DFT results

With r2SCAN, we obtain for Sr2GdTaO6 (C2/m) a magnetisation of 0.57 T.
With r2SCAN, we obtain for PbYb2AlF9 (P-1, no. 2) a magnetisation of 0.041 T and a spin polarisation at Fermi level of -66 %.
With r2SCAN, we obtain for Ta6Fe5Rh (Immm, no. 71) a magnetisation of 0.43 T and a spin polarisation at Fermi level of 57 %.
With r2SCAN, we obtain for NaSr3PtO6 (R-3c, no. 167) a magnetisation of 0.075 T and a spin polarisation at Fermi level of -95 %.
With r2SCAN, we obtain for FePd8Al2 (C2/m, no. 12) a magnetisation of 0.28 T and a spin polarisation at Fermi level of -30 %.
With r2SCAN, we obtain for FeRh5Ga2 (I4/mmm, no. 139) a magnetisation of 0.50 T and a spin polarisation at Fermi level of 38 %.
With r2SCAN, we obtain for KSr2PuO6 (P21/c, no. 14) a magnetisation of 0.071 T.
With r2SCAN, we obtain for La3Ag3Au (Imm2, no. 44) a magnetisation of 0.032 T and a spin polarisation at Fermi level of -16 %.
With r2SCAN, we obtain for CaPb2RuO6 (R-3, no. 148) a magnetisation of 0.17 T and a spin polarisation at Fermi level of 100 %.
With r2SCAN+U, we obtain for fergusonite cerium niobate a magnetisation of 0.14 T.
With r2SCAN, we obtain for RbRhIO6 (P312, no. 149) a magnetisation of 0.079 T.
With r2SCAN, we obtain for La8GaGe2 (C2/m, no. 12) a magnetisation of 0.086 T and a spin polarisation at Fermi level of 8 %.
With r2SCAN+U+rVV10, we obtain for RbK2Cu2Cl6 (C2/m, no. 12) a magnetisation of 0.037 T and a spin polarisation at Fermi level of -100 %.
With r2SCAN, we obtain for Rb2ScTe3O12 (R-3m, no. 166) a magnetisation of 0.043 T and a spin polarisation at Fermi level of -99 %.
With r2SCAN+rVV10, we obtain for CsNpI6 (R-3m, no. 166) a magnetisation of 0.071 T and a spin polarisation at Fermi level of 49 %.
With r2SCAN, we obtain for Fe2PtAu (P4/mmm) a magnetisation of 1.34 T and a spin polarisation at Fermi level of -61 %.
With r2SCAN, we obtain for CoIr2 (Immm, no. 71) a magnetisation of 0.48 T and a spin polarisation at Fermi level of 1 %.
Calculations on Ti2Sn (Cmcm, no. 63) with r2SCAN yield a magnetisation of 0.013 T and a spin polarisation at Fermi level of -37 %.
Calculations on CrTiSe4 (P2/m, no. 10) with r2SCAN+rVV10 yield a magnetisation of 0.22 T and a spin polarisation at Fermi level of 51 %.
With r2SCAN+rVV10, we obtain for Ba2RhN (P4/mmm, no. 123) a magnetisation of 0.047 T and a spin polarisation at Fermi level of -24 %.
With r2SCAN+U+rVV10, we obtain for KCrSn2Cl8 (P-1, no. 2) a magnetisation of 0.11 T.
Calculations on MnPd6Pt (Fm-3m, no. 225) with r2SCAN yield a magnetisation of 0.65 T and a spin polarisation at Fermi level of -52 %.
With r2SCAN, we obtain for Eu2SiO4(CO3) (P-1, no. 2) a magnetisation of 1.06 T.
With r2SCAN, we obtain for Fe6CoRh (P4/mmm) a magnetisation of 2.34 T and a spin polarisation at Fermi level of -29 %.
With r2SCAN, we obtain for Sr2EuTaO6 (R-3, no. 148) a magnetisation of 0.48 T.
Calculations on LiEuVF6 (C2/c) with r2SCAN+U yield a magnetisation of 0.88 T and a spin polarisation at Fermi level of 100 %.
Calculations on Rb3AmO4 (P2/c, no. 13) with r2SCAN yield a magnetisation of 0.29 T.
Calculations on Sr3ScSn2O9 (P-3m1) with r2SCAN yield a magnetisation of 0.057 T and a spin polarisation at Fermi level of -77 %.
Calculations on VPd2Pt8 (C2/m, no. 12) with r2SCAN yield a magnetisation of 0.002 T and a spin polarisation at Fermi level of -12 %.
Calculations on FeCo (P21/m) with r2SCAN yield a magnetisation of 2.40 T and a spin polarisation at Fermi level of -40 %. In experiments on FeCo (phase not stated), the saturation magnetisation is 2.45 T (Permendur, nominal 50% Co).
Calculations on CeAu2In4 (Pnma, no. 62) with r2SCAN yield a magnetisation of 0.038 T and a spin polarisation at Fermi level of 7 %.
With r2SCAN+U, we obtain for Na2CoPdO4 (P2/m, no. 10) a magnetisation of 0.14 T.